When Ni2CuAl3 [#6] is calculated with PBEsol, the cell volume (Z = 1) is 75.64 Å³. We ran r²SCAN+U on Lu2NiO5 [#19] and found that its cell volume (64 atoms) is 769.3 Å³. We ran LDA on TaPd [P4/mmm] and found that its conventional cell volume (Z = 1) is 30.74 Å³ and its volume per atom is 15.37 Å³. When Ta2W2Ir [#139] is calculated with PBEsol (remark: doubtful: it relaxed to a cell whose proportions differ from the given one's by over 8%), the conventional cell volume is 161.5 Å³ and the number of atoms in the cell is 10. We ran r2SCAN on rock-salt ScC [#225] and found that its unit cell volume (Z = 4) is 102.4 Å³. When Cs3H2F [#71] is calculated with HSE06, the volume of the unit cell is 368.9 Å³ and the number of formula units Z is 2. We ran PBE on TiSiN2O [#9] and found that its conventional cell volume is 287.6 Å³ and its number of formula units Z is 4. When RbBa2SbO [P4/mmm] is calculated with MACE-MPA-0 (machine-learned potential), the cell volume is 162.1 Å³, the number of formula units Z is 1 and the volume per atom is 32.42 Å³.